Calculated properties

Calculations on La2AgMg (space group Amm2, No. 38) with DFT-PBEsol yield a cell volume V of 219.2 Å³ and a number of atoms in the cell of 8.
With DFT-r2SCAN, we obtain for CaB2O4 (space group P21/c, No. 14) a cell volume V of 502.3 Å³ and a number of atoms in the cell of 56.
With HSE06+D3(BJ), we obtain for Bi2Te5 (space group C2/m, No. 12) a volume of the unit cell of 455.1 Å³ and a number of formula units Z of 2.
With r²SCANh, we obtain for GeSiS4 (space group I-4, No. 82) a unit cell volume of 278.0 Å³ and a number of formula units Z of 2.
Calculations on Mg8Rh2Pt (space group C2/m) with DFT-r2SCAN yield a volume of the unit cell (Z = 2) of 383.9 Å³.
With DFT-PBEsol, we obtain for V3SiB4 (space group Pmmm) a unit-cell volume (Z = 1) of 69.92 Å³ and a volume per atom of 8.740 Å³.
Calculations on MoP (space group Fm-3m, No. 225) with DFT-PBE yield a volume of the unit cell (Z = 4) of 121.2 Å³.
Calculations on Pb6CdSe7 (space group I4/mmm, No. 139) with GFN1-xTB (tight binding) yield a cell volume V of 730.0 Å³ and a number of formula units Z of 2.
With MACE-MPA-0 (machine-learned potential), we obtain for CaCu2O3 (space group Cmmm, No. 65) a unit cell volume of 146.5 Å³, a number of formula units Z of 2 and a volume per atom of 12.21 Å³.
Calculations on P3N5H4Br6 (space group P1) with r²SCAN+D4 yield a cell volume (18 atoms) of 368.1 Å³.
With r²SCAN+U, we obtain for Cu3Ni(OH)6Br2 (space group R-3m, No. 166) a cell volume V (hexagonal axes, Z = 3) of 590.8 Å³ and a volume per atom of 10.94 Å³.
With DFT-PBEsol, we obtain for L21 Co2FeSi a volume of the unit cell (16 atoms) of 170.3 Å³.
Calculations on HfZrN2 (space group P-6m2, No. 187) with DFT-PBE yield a cell volume V of 47.76 Å³, a number of formula units Z of 1 and a volume per atom of 11.94 Å³.
Calculations on Li3GaAl2O6 (space group C2/m) with DFT-r2SCAN yield a volume of the conventional unit cell of 198.5 Å³ and a number of formula units Z of 2.
Calculations on La6CN3F2 (space group C2/m, No. 12) with DFT-r2SCAN yield a volume of the unit cell (24 atoms) of 450.2 Å³.
With DFT-PBEsol, we obtain for cubic CsPbCl3 (space group Pm-3m) a unit cell volume (Z = 1) of 176.9 Å³ and a volume per atom of 35.37 Å³.